DFT results

With BEEF-vdW, we obtain for monoclinic Ag2CdSSe3Si (Cm) a unit cell volume of 419.3 Å³ and a number of formula units Z of 2.
Calculations on CaLa3Zn2 (P4/mmm) with r2SCAN meta-GGA yield a unit cell volume (6 atoms) of 188.1 Å³ and a volume per atom of 31.35 Å³.
Calculations on orthorhombic CrMnS2 (Pmma) with r2SCAN meta-GGA yield a unit cell volume of 134.4 Å³, a number of atoms in the cell of 8 and a volume per atom of 16.80 Å³.
With r2SCAN+rVV10, we obtain for triclinic Br2I3Ta (P-1) a unit cell volume of 433.8 Å³ and a number of formula units Z of 2.
Calculations on BaAg2SiTe4 (I-42m) with r2SCAN meta-GGA yield a unit cell volume of 517.6 Å³, a number of formula units Z of 2 and a volume per atom of 32.35 Å³.
With TM, we obtain for rhombohedral B2BaGa2S7 (R32) a unit cell volume (hexagonal axes) of 1002 Å³ and a number of atoms in the cell of 36.
With PET-MAD-S 1.6 (machine-learned potential), we obtain for D022 NbAl3 (I4/mmm) a unit cell volume (Z = 2) of 126.1 Å³.
With r2SCAN meta-GGA, we obtain for rhombohedral Cl2Li5N (R-3m) a unit cell volume (hexagonal axes, 24 atoms) of 324.6 Å³.
With r2SCAN meta-GGA, we obtain for tetragonal InN5Sc4 (I4/m) a unit cell volume of 232.6 Å³ and a number of formula units Z of 2.
With SevenNet-0 (machine-learned potential), we obtain for Sc2As (P4/nmm) a unit cell volume (6 atoms) of 122.4 Å³.
With HISS, we obtain for tetragonal ordered Ta0.5Nb0.5Ni2Al3 (I4/mmm) a unit cell volume of 316.2 Å³ and a number of atoms in the cell of 24.
Calculations on monoclinic AsCuO4Tl (C2/c) with r2SCAN meta-GGA yield a unit cell volume of 898.8 Å³, a number of atoms in the cell of 56 and a volume per atom of 16.05 Å³.
Calculations on orthorhombic LaMoN3 (Ama2) with r2SCAN meta-GGA yield a unit cell volume of 276.6 Å³ and a number of atoms in the cell of 20.
Calculations on CaNiBN (P4/nmm) with r2SCAN meta-GGA yield a unit cell volume (8 atoms) of 93.20 Å³.
With r2SCAN meta-GGA, we obtain for YScNb2Si2 (Ima2) a unit cell volume (Z = 8) of 944.6 Å³.
Calculations on C24H16N2 (P21/c) with r2SCAN+D3(BJ) yield a unit cell volume of 765.8 Å³ and a number of atoms in the cell of 84.